- CdAl4O7 (C2/c), holes: HSE06 + spin-orbit coupling Seebeck coefficient S at T = 600 K and doping concentration 1e+18 cm⁻³ 718 μV/K, Seebeck coefficient S at T = 600 K and doping concentration 1e+19 cm⁻³ 520 μV/K, Seebeck coefficient S at T = 600 K and doping concentration 1e+20 cm⁻³ 320 μV/K, Seebeck coefficient S at T = 600 K and doping concentration 1e+21 cm⁻³ 108 μV/K
- ilmenite-type TlSbO3, conduction-band electrons: r²SCAN + spin-orbit coupling Seebeck coefficient S at T = 600 K and doping concentration 1e+18 cm⁻³ -705 μV/K, Seebeck coefficient S at T = 600 K and doping concentration 1e+19 cm⁻³ -507 μV/K, Seebeck coefficient S at T = 600 K and doping concentration 1e+20 cm⁻³ -308 μV/K, Seebeck coefficient S at T = 600 K and doping concentration 1e+21 cm⁻³ -118 μV/K
- Sr3W2O9 (R-3c), holes: r²SCAN + spin-orbit coupling Seebeck coefficient S at T = 600 K and doping concentration 1e+18 cm⁻³ 711 μV/K, Seebeck coefficient S at T = 600 K and doping concentration 1e+19 cm⁻³ 513 μV/K, Seebeck coefficient S at T = 600 K and doping concentration 1e+20 cm⁻³ 315 μV/K, Seebeck coefficient S at T = 600 K and doping concentration 1e+21 cm⁻³ 124 μV/K
- monoclinic HgCd2S3 (Cc), p-type carriers: r²SCAN + spin-orbit coupling (remark: The undoped crystal's own electrons and holes change the coefficient by 10 μV/K or more up to 10¹⁸ per cm³ at 900 K, and the second set's often at heavier doping and lower temperature too. Those values hang on the gap, and on giving electrons and holes the same relaxation time. r2SCAN usually makes a gap too narrow. HSE06 gives these bands a gap of 1.51 eV) Seebeck coefficient S at T = 600 K and doping concentration 1e+18 cm⁻³ 681 μV/K, Seebeck coefficient S at T = 600 K and doping concentration 1e+19 cm⁻³ 483 μV/K, Seebeck coefficient S at T = 600 K and doping concentration 1e+20 cm⁻³ 287 μV/K, Seebeck coefficient S at T = 600 K and doping concentration 1e+21 cm⁻³ 113 μV/K
- trigonal InGeS3 (P-31m), p-type carriers: HSE06 + spin-orbit coupling Seebeck coefficient S at T = 600 K and doping concentration 1e+18 cm⁻³ 703 μV/K, Seebeck coefficient S at T = 600 K and doping concentration 1e+19 cm⁻³ 504 μV/K, Seebeck coefficient S at T = 600 K and doping concentration 1e+20 cm⁻³ 307 μV/K, Seebeck coefficient S at T = 600 K and doping concentration 1e+21 cm⁻³ 115 μV/K
- tetragonal Ba2SrBN3 (P4/mmm), conduction-band electrons: r²SCAN + spin-orbit coupling (remark: The undoped crystal's own electrons and holes change the coefficient by 10 μV/K or more up to 10¹⁸ per cm³ at 900 K, and the second set's often at heavier doping and lower temperature too. Those values hang on the gap, and on giving electrons and holes the same relaxation time. r2SCAN usually makes a gap too narrow) Seebeck coefficient S at T = 600 K and doping concentration 1e+18 cm⁻³ -504 μV/K, Seebeck coefficient S at T = 600 K and doping concentration 1e+19 cm⁻³ -308 μV/K, Seebeck coefficient S at T = 600 K and doping concentration 1e+20 cm⁻³ -134 μV/K, Seebeck coefficient S at T = 600 K and doping concentration 1e+21 cm⁻³ -82 μV/K
- monoclinic CdGeAsP (Cc), p-type carriers: r²SCAN + spin-orbit coupling (remark: The undoped crystal's own electrons and holes change the coefficient by 10 μV/K or more up to 10¹⁸ per cm³ at 900 K, and the second set's often at heavier doping and lower temperature too. Those values hang on the gap, and on giving electrons and holes the same relaxation time. r2SCAN usually makes a gap too narrow. HSE06 gives these bands a gap of 1.06 eV) Seebeck coefficient S at T = 600 K and doping concentration 1e+18 cm⁻³ 516 μV/K, Seebeck coefficient S at T = 600 K and doping concentration 1e+19 cm⁻³ 329 μV/K, Seebeck coefficient S at T = 600 K and doping concentration 1e+20 cm⁻³ 183 μV/K, Seebeck coefficient S at T = 600 K and doping concentration 1e+21 cm⁻³ 86 μV/K
- cubic perovskite CsSnCl3, conduction-band electrons: r²SCAN + spin-orbit coupling (remark: The undoped crystal's own electrons and holes change the coefficient by 10 μV/K or more up to 10¹⁸ per cm³ at 900 K, and the second set's often at heavier doping and lower temperature too. Those values hang on the gap, and on giving electrons and holes the same relaxation time. r2SCAN usually makes a gap too narrow. HSE06 gives these bands a gap of 0.81 eV) Seebeck coefficient S at T = 600 K and doping concentration 1e+18 cm⁻³ -386 μV/K, Seebeck coefficient S at T = 600 K and doping concentration 1e+19 cm⁻³ -214 μV/K, Seebeck coefficient S at T = 600 K and doping concentration 1e+20 cm⁻³ -107 μV/K
- rhombohedral SnGe7Te8 (R3m), p-type carriers: HSE06 + spin-orbit coupling Seebeck coefficient S at T = 600 K and doping concentration 1e+18 cm⁻³ 529 μV/K, Seebeck coefficient S at T = 600 K and doping concentration 1e+19 cm⁻³ 370 μV/K, Seebeck coefficient S at T = 600 K and doping concentration 1e+20 cm⁻³ 185 μV/K, Seebeck coefficient S at T = 600 K and doping concentration 1e+21 cm⁻³ 45 μV/K
- monoclinic TiSn9O20 (C2/m), p-type carriers: r²SCAN + spin-orbit coupling Seebeck coefficient S at T = 600 K and doping concentration 1e+18 cm⁻³ 641 μV/K, Seebeck coefficient S at T = 600 K and doping concentration 1e+19 cm⁻³ 443 μV/K, Seebeck coefficient S at T = 600 K and doping concentration 1e+20 cm⁻³ 250 μV/K, Seebeck coefficient S at T = 600 K and doping concentration 1e+21 cm⁻³ 81 μV/K
- inverse spinel Zn2SnO4 (P4122), p-type carriers: r²SCAN + spin-orbit coupling Seebeck coefficient S at T = 600 K and doping concentration 1e+18 cm⁻³ 850 μV/K, Seebeck coefficient S at T = 600 K and doping concentration 1e+19 cm⁻³ 652 μV/K, Seebeck coefficient S at T = 600 K and doping concentration 1e+20 cm⁻³ 454 μV/K, Seebeck coefficient S at T = 600 K and doping concentration 1e+21 cm⁻³ 256 μV/K
- YBi2O4Cl (P4/mmm), electrons: r²SCAN + spin-orbit coupling Seebeck coefficient S at T = 600 K and doping concentration 1e+18 cm⁻³ -442 μV/K, Seebeck coefficient S at T = 600 K and doping concentration 1e+19 cm⁻³ -249 μV/K, Seebeck coefficient S at T = 600 K and doping concentration 1e+20 cm⁻³ -92 μV/K
- tetragonal Zn2GeSiAs4 (I-42m), conduction-band electrons: r²SCAN + spin-orbit coupling (remark: The undoped crystal's own electrons and holes change the coefficient by 10 μV/K or more up to 10¹⁹ per cm³ at 300 K, up to 10¹⁹ at 600 K and up to 10²⁰ at 900 K, and the second set's often at heavier doping and lower temperature too. Those values hang on the overlap, and on giving electrons and holes the same relaxation time. r2SCAN can close a real gap. HSE06 gives these bands a gap of 0.35 eV) Seebeck coefficient S at T = 600 K and doping concentration 1e+18 cm⁻³ -43 μV/K, Seebeck coefficient S at T = 600 K and doping concentration 1e+19 cm⁻³ -83 μV/K, Seebeck coefficient S at T = 600 K and doping concentration 1e+20 cm⁻³ -90 μV/K
- monoclinic Hg2Ge2As3P (C2), conduction-band electrons: HSE06 + spin-orbit coupling Seebeck coefficient S at T = 600 K and doping concentration 1e+18 cm⁻³ -67 μV/K, Seebeck coefficient S at T = 600 K and doping concentration 1e+19 cm⁻³ -62 μV/K
- monoclinic Bi2MgS4 (C2/m), conduction-band electrons: HSE06 + spin-orbit coupling Seebeck coefficient S at T = 600 K and doping concentration 1e+18 cm⁻³ -609 μV/K, Seebeck coefficient S at T = 600 K and doping concentration 1e+19 cm⁻³ -411 μV/K, Seebeck coefficient S at T = 600 K and doping concentration 1e+20 cm⁻³ -212 μV/K, Seebeck coefficient S at T = 600 K and doping concentration 1e+21 cm⁻³ -43 μV/K
- LiBF4 (P3121), electrons: r²SCAN + spin-orbit coupling Seebeck coefficient S at T = 600 K and doping concentration 1e+18 cm⁻³ -539 μV/K, Seebeck coefficient S at T = 600 K and doping concentration 1e+19 cm⁻³ -343 μV/K, Seebeck coefficient S at T = 600 K and doping concentration 1e+20 cm⁻³ -160 μV/K, Seebeck coefficient S at T = 600 K and doping concentration 1e+21 cm⁻³ -42 μV/K
- triclinic C3H12NNaO8P2 (P-1), p-type carriers: HSE06 + spin-orbit coupling (remark: The holes are so heavy that they may hop rather than move in bands, which the calculation assumes) Seebeck coefficient S at T = 600 K and doping concentration 1e+18 cm⁻³ 726 μV/K, Seebeck coefficient S at T = 600 K and doping concentration 1e+19 cm⁻³ 527 μV/K, Seebeck coefficient S at T = 600 K and doping concentration 1e+20 cm⁻³ 327 μV/K, Seebeck coefficient S at T = 600 K and doping concentration 1e+21 cm⁻³ 113 μV/K
- monoclinic BaP3 (C2/m), conduction-band electrons: r²SCAN + spin-orbit coupling (remark: The undoped crystal's own electrons and holes change the coefficient by 10 μV/K or more up to 10¹⁹ per cm³ at 900 K, and the second set's often at heavier doping and lower temperature too. Those values hang on the gap, and on giving electrons and holes the same relaxation time. r2SCAN usually makes a gap too narrow. HSE06 gives these bands a gap of 1.16 eV) Seebeck coefficient S at T = 600 K and doping concentration 1e+18 cm⁻³ -531 μV/K, Seebeck coefficient S at T = 600 K and doping concentration 1e+19 cm⁻³ -337 μV/K, Seebeck coefficient S at T = 600 K and doping concentration 1e+20 cm⁻³ -150 μV/K, Seebeck coefficient S at T = 600 K and doping concentration 1e+21 cm⁻³ -40 μV/K
- monoclinic KZn(BH4)Cl2 (P21/m), conduction-band electrons: r²SCAN + spin-orbit coupling Seebeck coefficient S at T = 600 K and doping concentration 1e+18 cm⁻³ -527 μV/K, Seebeck coefficient S at T = 600 K and doping concentration 1e+19 cm⁻³ -331 μV/K, Seebeck coefficient S at T = 600 K and doping concentration 1e+20 cm⁻³ -151 μV/K, Seebeck coefficient S at T = 600 K and doping concentration 1e+21 cm⁻³ -55 μV/K
- cubic TiRuIrIn (F-43m), conduction-band electrons: HSE06 + spin-orbit coupling Seebeck coefficient S at T = 600 K and doping concentration 1e+18 cm⁻³ 48 μV/K, Seebeck coefficient S at T = 600 K and doping concentration 1e+19 cm⁻³ -78 μV/K, Seebeck coefficient S at T = 600 K and doping concentration 1e+20 cm⁻³ -314 μV/K, Seebeck coefficient S at T = 600 K and doping concentration 1e+21 cm⁻³ -146 μV/K
- scheelite-type SmAsO4, p-type carriers: r²SCAN + spin-orbit coupling Seebeck coefficient S at T = 600 K and doping concentration 1e+18 cm⁻³ 842 μV/K, Seebeck coefficient S at T = 600 K and doping concentration 1e+19 cm⁻³ 644 μV/K, Seebeck coefficient S at T = 600 K and doping concentration 1e+20 cm⁻³ 446 μV/K, Seebeck coefficient S at T = 600 K and doping concentration 1e+21 cm⁻³ 251 μV/K
- chalcopyrite-type LiPN2, conduction-band electrons: HSE06 + spin-orbit coupling Seebeck coefficient S at T = 600 K and doping concentration 1e+18 cm⁻³ -476 μV/K, Seebeck coefficient S at T = 600 K and doping concentration 1e+19 cm⁻³ -281 μV/K, Seebeck coefficient S at T = 600 K and doping concentration 1e+20 cm⁻³ -111 μV/K
- Pd3Bi2S2 (C2/m), electrons: r²SCAN + spin-orbit coupling (remark: The undoped crystal's own electrons and holes change the coefficient by 10 μV/K or more up to 10²¹ per cm³ at 300 K, up to 10²¹ at 600 K and up to 10²¹ at 900 K, and the second set's often at heavier doping and lower temperature too. Those values hang on the overlap, and on giving electrons and holes the same relaxation time. r2SCAN can close a real gap. HSE06 gives these bands no gap) Seebeck coefficient S at T = 600 K and doping concentration 1e+18 cm⁻³ -12 μV/K, Seebeck coefficient S at T = 600 K and doping concentration 1e+19 cm⁻³ -12 μV/K, Seebeck coefficient S at T = 600 K and doping concentration 1e+20 cm⁻³ -11 μV/K, Seebeck coefficient S at T = 600 K and doping concentration 1e+21 cm⁻³ -5 μV/K
- trigonal KNaThF6 (P-3), p-type carriers: HSE06 + spin-orbit coupling (remark: The holes are so heavy that they may hop rather than move in bands, which the calculation assumes) Seebeck coefficient S at T = 600 K and doping concentration 1e+18 cm⁻³ 851 μV/K, Seebeck coefficient S at T = 600 K and doping concentration 1e+19 cm⁻³ 653 μV/K, Seebeck coefficient S at T = 600 K and doping concentration 1e+20 cm⁻³ 454 μV/K, Seebeck coefficient S at T = 600 K and doping concentration 1e+21 cm⁻³ 254 μV/K